Computed values

Within r2SCAN meta-GGA, Sc3Pd12Cu (P4/mmm) is found to have a states at the Fermi level of 0.82 per eV per atom.

Ba4PdAu3 (Pmm2, no. 25) was studied in r2SCAN meta-GGA, where its volume equals 33 Å³/atom.

Within r2SCAN+U, GaCrO3 (C2/c, no. 15) (calculated at 300 K) is found to have a lattice thermal conductivity (a) of 22 W/(m K), a lattice thermal conductivity (b) of 28 W/(m K) and a lattice thermal conductivity (c) of 37 W/(m K).

Negative charge carriers (e⁻) in Mg3SeS2 (Cc, no. 9) was studied in HSE06 with spin–orbit coupling, where its highest power factor over relaxation time (with a coefficient of at least 100 microvolt per K, 300 K) equals 2.0 ×10¹⁰ W/(m K² s), its highest power factor over relaxation time (with a coefficient of at least 100 microvolt per K, 600 K) equals 6.1 ×10¹⁰ W/(m K² s) and its highest power factor over relaxation time (with a coefficient of at least 100 microvolt per K, 900 K) equals 32 ×10¹⁰ W/(m K² s).

Within r2SCAN meta-GGA, SrMg6Ga2 (P4/mmm) is found to have an energy of formation of -0.2 eV/atom.

Within HSE06 with spin–orbit coupling, holes in Ba3MgGe2 (Ibam) is found to have a Seebeck coefficient at 600 K (doping 1e+18 per cm³) of 175 μV/K, a Seebeck coefficient at 600 K (doping 1e+19 per cm³) of 472 μV/K, a Seebeck coefficient at 600 K (doping 1e+20 per cm³) of 293 μV/K and a Seebeck coefficient at 600 K (doping 1e+21 per cm³) of 111 μV/K.

Within r2SCAN+rVV10, Fr2Cd2S3 (C2/m, no. 12) is found to have a mean electron mass of 0.25 m_e.

Within r2SCAN+rVV10, CsDyS2 (P63/mmc, no. 194) (calculated at 300 K) is found to have a lattice thermal conductivity within one 100 nm grain (a) of 3.4 W/(m K), a lattice thermal conductivity within one 100 nm grain (b) of 3.4 W/(m K) and a lattice thermal conductivity within one 100 nm grain (c) of 1.6 W/(m K).

H2Ca2O3 (P-3m1) (+0.8% uniaxial strain along [11-20]) was studied in HLE17, where its theoretical band gap equals 5.5 eV.

Within r2SCAN meta-GGA, Hf2PdZn16 (R3m, no. 160) is found to have a permittivity at 633 nm (ε1) of 2.0 and a permittivity at 633 nm (ε2) of 24.

Ir (001)/ZrO2 (210) (polar orthorhombic hafnia structure) was studied in r2SCAN+rVV10, where its spacing equals 1.99 Å.

GaAl2 (Pnma, no. 62) was studied in r2SCAN meta-GGA (remark: metallic, and in good metals electrons carry most of the heat), where its bulk over shear modulus equals 3.53, its longitudinal sound speed equals 5.12 km/s, its transverse sound speed equals 2.32 km/s, its mean sound speed equals 2.62 km/s, its Debye temperature equals 308 K and its minimum lattice thermal conductivity equals 0.85 W/(m K).

Within r2SCAN+rVV10, Pd4SnSb12 (Im-3, no. 204) is found to have a nearest neighbours (Pd–Sb) of 2.69 Å and a nearest neighbours (Sn–Sb) of 3.54 Å.

gamma-eucryptite (LiAlSiO4) (Pc, no. 7) was studied in r2SCAN meta-GGA, where its elastic constant (C44) equals 44.2 GPa, its elastic constant (C55) equals 41.1 GPa, its elastic constant (C66) equals 39.2 GPa, its elastic constant (C15) equals -5.5 GPa, its elastic constant (C25) equals -9.2 GPa and its elastic constant (C35) equals 0.4 GPa.

Within r2SCAN+rVV10, K2Mg3SiP4 (C222, no. 21) is found to have a volume of 24 Å³/atom.

Within HSE06 with spin–orbit coupling, CaAl2Si2 (P-3m1, no. 164) is found to have a undoped Seebeck coefficient (a, 300 K) of -53 μV/K, a undoped Seebeck coefficient (a, 600 K) of -72 μV/K, a undoped Seebeck coefficient (a, 900 K) of -79 μV/K, a undoped Seebeck coefficient (c, 300 K) of 32 μV/K, a undoped Seebeck coefficient (c, 600 K) of 76 μV/K and a undoped Seebeck coefficient (c, 900 K) of 91 μV/K.